Calculated properties

Calculations on RhCo$_{2}$Pt$_{3}$ in P4/mmm, no. 123 with DFT-PBE yield a conventional cell volume (Z = 1) of 83.80 Å³ and a volume per atom of 13.97 Å³.
With DFT-r2SCAN, we obtain for Mn$_{2}$FeO$_{4}$ in C2/c, no. 15 a conventional cell volume (28 atoms) of 305.8 Å³.
Calculations on BIBO (BIBO) with DFT-r2SCAN yield a conventional cell volume of 227.4 Å³ and a number of atoms in the cell of 20.
With DFT-r2SCAN, we obtain for MgAlBO$_{4}$ in Pc, no. 7 a conventional cell volume (Z = 8) of 481.6 Å³ and a volume per atom of 8.600 Å³.
With MACE-MPA-0 (machine-learned potential), we obtain for MgLi4P2 in P42/mnm a conventional cell volume of 218.7 Å³ and a number of atoms in the cell of 14.
With DFT-r2SCAN, we obtain for LaHfIr in P4/nmm, no. 129 a conventional cell volume of 146.8 Å³ and a number of atoms in the cell of 6.
Calculations on FeCo5Al4 in P4/mmm with PET-OMat-S (machine-learned potential) yield a conventional cell volume (Z = 1) of 116.1 Å³ and a volume per atom of 11.61 Å³.
Calculations on BaIr$_{2}$Ga$_{2}$ in I4/mmm, no. 139 with DFT-r2SCAN yield a conventional cell volume (Z = 2) of 205.7 Å³ and a volume per atom of 20.57 Å³.
With LAK, we obtain for aluminium antimonide a conventional cell volume of 246.6 Å³, a number of formula units Z of 4 and a volume per atom of 30.83 Å³.
Calculations on Na$_{5}$O$_{2}$(OH) in Cmc2$_{1}$, no. 36 with r²SCAN+rVV10 yield a conventional cell volume of 472.3 Å³ and a number of atoms in the cell of 36.
Calculations on HfSnW2O10 in Cm with DFT-PBEsol yield a conventional cell volume (Z = 2) of 379.3 Å³ and a volume per atom of 13.55 Å³.
Calculations on Mg$_{4}$RuAu$_{3}$ in P4/mmm, no. 123 with DFT-PBEsol yield a conventional cell volume (8 atoms) of 133.1 Å³.
With DFT-r2SCAN, we obtain for SrPbAl4O14B4 in P-1, no. 2 a conventional cell volume (48 atoms) of 590.9 Å³.
With Stillinger-Weber (force field), we obtain for Cd5S2SeTe2 in Cm a conventional cell volume of 575.9 Å³, a number of atoms in the cell of 20 and a volume per atom of 28.80 Å³.
Calculations on CsTlSO$_{4}$ in Cmcm, no. 63 with DFT-r2SCAN yield a conventional cell volume (Z = 4) of 552.7 Å³.
Calculations on Pb$_{4}$V$_{2}$O$_{4}$(Se$_{2}$O$_{5}$)(SeO$_{3}$)$_{4}$ in Fdd2, no. 43 with DFT-r2SCAN yield a conventional cell volume (264 atoms) of 4037 Å³.
With DFT-PBEsol, we obtain for zinc-blende TiC in F-43m a conventional cell volume (8 atoms) of 103.0 Å³ and a volume per atom of 12.88 Å³.
With DFT-PBEsol, we obtain for Mn2Fe5Co in P-6m2 a conventional cell volume of 79.47 Å³, a number of atoms in the cell of 8 and a volume per atom of 9.934 Å³.
With DFT-r2SCAN, we obtain for Lu$_{6}$WO$_{12}$ in R-3, no. 148 a conventional cell volume (hexagonal axes) of 734.1 Å³ and a number of formula units Z of 3.
With DFT-r2SCAN, we obtain for In$_{2}$AlSb$_{3}$ in Imm2, no. 44 a conventional cell volume (12 atoms) of 397.9 Å³ and a volume per atom of 33.16 Å³.
Calculations on antimonselite (antimony(III) selenide) with r²SCAN+rVV10 yield a conventional cell volume of 558.2 Å³ and a number of atoms in the cell of 20.
With PET-OMAD-S (machine-learned potential), we obtain for Zn$_{2}$GeSiN$_{4}$ in I-4, no. 82 a conventional cell volume of 172.1 Å³ and a number of formula units Z of 2.
Calculations on InGaPAs in Cm, no. 8 with MACE-MPA-0 (machine-learned potential) yield a conventional cell volume of 403.2 Å³ and a number of formula units Z of 4.
Calculations on Mo$_{2}$S$_{3}$Se in P2$_{1}$/m, no. 11 with GFN1-xTB (tight binding) (remark: doubtful: it relaxed to a cell whose proportions differ from the given one's by over 8%) yield a conventional cell volume of 222.1 Å³, a number of formula units Z of 2 and a volume per atom of 18.51 Å³.
With DFT-r2SCAN, we obtain for Zr$_{2}$S$_{3}$Cl in R-3m, no. 166 a conventional cell volume (hexagonal axes) of 841.0 Å³ and a number of atoms in the cell of 36.
Calculations on CsScF4 in No. 119 with SevenNet-l3i5 (machine-learned potential) yield a conventional cell volume (Z = 2) of 269.3 Å³.
Calculations on CuSiSb$_{2}$ in P4/mmm, no. 123 with PET-OMAD-S (machine-learned potential) yield a conventional cell volume (4 atoms) of 77.86 Å³ and a volume per atom of 19.47 Å³.
With DFT-PBEsol, we obtain for Cm3CdO4 in R-3m a conventional cell volume (hexagonal axes, 24 atoms) of 353.4 Å³ and a volume per atom of 14.72 Å³.
Calculations on TiSnSe$_{2}$Te$_{2}$ in C2/m, no. 12 with optB88-vdW yield a conventional cell volume (12 atoms) of 353.6 Å³ and a volume per atom of 29.47 Å³.
Calculations on W$_{2}$Ta$_{2}$S$_{3}$Se$_{5}$ in P3m1, no. 156 with PBE+D3(BJ) yield a conventional cell volume (12 atoms) of 236.0 Å³.
Calculations on CaOsBeH$_{6}$ in P3m1, no. 156 with DFT-PBE yield a conventional cell volume of 99.36 Å³, a number of formula units Z of 1 and a volume per atom of 11.04 Å³.
With PET-MAD-S 1.6 (machine-learned potential), we obtain for antifluorite disilver telluride in Fm-3m, no. 225 a conventional cell volume of 302.4 Å³ and a number of formula units Z of 4.